With DFT-r2SCAN, we obtain for AcGeIrO₆ (space group P3̄1c) a magnitude of m_s(Ir) with SOC of 0.80 Bohr magnetons.
Calculations on Rb2NaAmI6 (space group R-3m) with r²SCAN+rVV10 yield a hole eff. mass (ab plane) of 1.9 m_e and a m*_h,∥c of 2.8 m_e.
With PBEsol+U+SOC, we obtain for the silver uranium fluoride Ag₂UF₈ (space group I4/mmm) a calculated energy gap of 1.23 eV.
With DFT-r2SCAN, we obtain for the potassium scandium titanium sulfide K₂Sc₂TiS₆ (space group C2/m) a formation energy of -1.90 eV atom⁻¹.
With DFT-PBEsol, we obtain for the point defect Ga_{Al} (next to 6 Al, 3 Co, 4 Ir and 1 Rh) in Ir₂RhCoAl₄ intermetallic (space group R3̄m) (1 out of 16) a density of states within about 0.4 eV of the Fermi energy of 0.380 states/eV per atom.
With DFT-r2SCAN, we obtain for Ca₃Au₄Bi intermetallic (space group R3̄m) a ρ × λ (worst axis) of 27.3 ×10⁻¹⁶ Ω m².
With r²SCAN with HSE06 band edges, we obtain for the point defect Si_{Mg} in ordered Mg₀.₅Cd₀.₅SiAs₂ (space group I4̄) a trap level E_t − E_v (2+/1+) of 0.93 eV, a trap depth E_c − E_t (2+/1+) of 0.96 eV, a trap level E_t − E_v (1+/0) of 1.20 eV and a trap depth E_c − E_t (1+/0) of 0.69 eV.
With r²SCAN with spin–orbit coupling, we obtain for TaMnNiPt intermetallic (space group Pmmm) an orbital moment μ_L of Ta for spins parallel to the a axis of -0.053 Bohr magnetons and an orbital magnetic moment of tantalum with spins along the b axis of -0.043 Bohr magnetons.
With r²SCAN+rVV10, we obtain for the scandium indium sulfide ScInS₂ (space group P2₁/m) a formation energy of -1.52 eV atom⁻¹.
Calculations on C₅H₉N₂O₈Sm (space group C222₁) with DFT-HSE06 (remark: 4f levels left out) yield a calculated energy gap of 6.39 eV.
With DFT-r2SCAN, we obtain for Zn₁₁In₃ intermetallic (space group Immm) a ρ × λ (worst axis) of 9.32 ×10⁻¹⁶ Ω m².
With r²SCAN+rVV10 with HSE06 band edges, we obtain for the aluminum(110)/copper zinc silicon sulfide (010) interface (remark: this method failed a lab check: a barrier's change between two metals on one substrate) a Schottky barrier to the conduction band of 1.42 eV and a Schottky barrier to the valence band of 1.28 eV.
Calculations on KScSSe (space group P3m1) with DFT-HSE06 (remark: doubtful) yield a conduction-band effective mass of 0.97 m_e.
With r²SCAN+rVV10, we obtain for Pt3SiGe4 (space group Pm) a calculated energy gap of 0.00 eV.
With DFT-PBEsol, we obtain for the titanium niobium silicide TiNbSi (space group P6̄2m) a c33 of 261.1 GPa, a c44 of 111.4 GPa, a ν (Hill average) of 0.278, a v_L (polycrystal) of 7.133 km s⁻¹, a v_t (polycrystal) of 3.956 km s⁻¹ and a Debye temperature derived from elastic moduli of 525.9 K.
Calculations on the strontium palladium iridium oxide Sr₄PdIr₂O₉ (space group P1) with DFT-r2SCAN yield a conduction-band effective mass of 13.00 m_e.
With HSE06@PBE, we obtain for Ga₂AlAsP₂ (space group C222₁) a calculated smallest direct gap of 2.135 eV.
With r²SCAN shifted to the HSE06 gap, we obtain for the gallium protactinium sulfide GaPaS₄ (space group I4₁/amd) a refractive index perpendicular to the c axis at 589 nm of 3.81 and a n_c(589 nm) of 3.92.
Calculations on RuV2O7 (space group C2/m) with r²SCAN+rVV10 yield a crystal density of 3.87 g/cm3, a signed distance to the hull of all other phases (positive above) of 24 meV/atom and a cohesive energy of the solid of 5.75 eV atom⁻¹.
With r²SCAN+U, we obtain for Cu₂NbV₃(PO₄)₆ (space group P1) an elastic stiffness C44 of 41.6 GPa, an elastic stiffness C55 of 51.7 GPa, an elastic stiffness C66 of 54.3 GPa, an elastic stiffness C14 of 9.6 GPa, an elastic stiffness C15 of 12.2 GPa and an elastic stiffness C16 of 3.7 GPa.
With DFT (LDA), we obtain for the calcium zinc germanide CaZnGe (space group P6₃/mmc) a density of states within about 0.2 eV of the Fermi energy of 0.199 states/eV per atom.
Calculations on GaGe2Sb (space group I-42d) (at 3 GPa) with DFT-r2SCAN yield a lowest zone-center optical phonon frequency (negative if imaginary) of 59.31 cm^-1.
Calculations on non-crystalline LaHfOxNy (La:Hf = 92:8, O:N = 92:8) with r²SCAN+rVV10 (remark: a learned potential made the glass) yield a Cahill-Pohl minimum thermal conductivity at 300 K of 0.67 W m-1 K-1, a high-temperature limit of the Cahill-Pohl minimum thermal conductivity of 0.71 W m-1 K-1, a longitudinal speed of sound of 4.29 km s⁻¹ and a shear wave speed of 2.14 km s⁻¹.
Calculations on MnRuGe4 (space group I4/mcm) with DFT-r2SCAN yield a calculated energy gap of 0.00 eV.